Simulation summary

We ran r2SCAN+U on La4CoO8 [Cmmm] and found that its energy above the hull (EAH) is 66 meV/atom and its density ρ is 6.88 g/cc.

When monoclinic Li2TiVO4 [P2/m] is calculated with r2SCAN+U, the energy above the hull (EAH) is 18 meV/atom and the density ρ is 4.04 g/cc.

When SrCm2F8 [C2/m] is calculated with r2SCAN, the energy above the hull (EAH) is 47 meV/atom, the cohesive energy of the solid is 5.70 eV per atom, the density ρ is 7.72 g/cc, the net magnetic moment is 0.00 μB per formula unit and the spin-orbit-corrected formation energy per atom is -4.195 eV per atom.

We ran r2SCAN on monazite-type CaSeO4 [P21/c] and found that its energy above the hull (EAH) is 8 meV/atom, its cohesive energy of the solid is 4.47 eV per atom and its density ρ is 3.87 g/cc. Measurements on CaSeO4 (tetragonal, I41/a) find a density of 3.93 g/cm³.

We ran r2SCAN+rVV10 on triclinic C3H7O2N [P-1] and found that its energy above the hull (EAH) is 107 meV/atom, its cohesive energy of the solid is 4.35 eV per atom and its density ρ is 1.31 g/cc.

We ran r2SCAN+rVV10 on monoclinic Cs2RbGe2Br7 [C2/m] and found that its energy above the hull (EAH) is 22 meV/atom, its cohesive energy of the solid is 3.08 eV per atom and its density ρ is 4.05 g/cc.

When rhombohedral Sb2TeSe2 [R-3m] is calculated with r2SCAN+rVV10, the energy above the hull (EAH) is 47 meV/atom, the cohesive energy of the solid is 2.89 eV per atom, the density ρ is 6.07 g/cc and the spin-orbit-corrected formation energy per atom is -0.184 eV per atom.

We ran r2SCAN+rVV10 on triclinic C16H22Cl2N2O6PdS2 [P-1] and found that its energy above the hull (EAH) is 232 meV/atom, its cohesive energy of the solid is 4.55 eV per atom and its density ρ is 1.79 g/cc.

We ran r2SCAN+rVV10 on orthorhombic Fr2PtPo2 [Immm] and found that its energy above the hull (EAH) is 0.0 meV/atom, its density ρ is 8.51 g/cc and its spin-orbit-corrected formation energy per atom is -0.656 eV per atom.

When Ag2BiF6 [C2/m] is calculated with r2SCAN, the energy above the hull (EAH) is 70 meV/atom, the cohesive energy of the solid is 3.28 eV per atom, the density ρ is 5.99 g/cc and the spin-orbit-corrected formation energy per atom is -1.733 eV per atom.

When monoclinic Rb3K2AgF6 [C2/m] is calculated with r2SCAN, the energy above the hull (EAH) is 31 meV/atom, the cohesive energy of the solid is 3.59 eV per atom and the density ρ is 3.93 g/cc.

When monoclinic C22H12N2 [P21/c] is calculated with r2SCAN+rVV10, the energy above the hull (EAH) is 292 meV/atom, the cohesive energy of the solid is 5.60 eV per atom and the density ρ is 1.44 g/cc.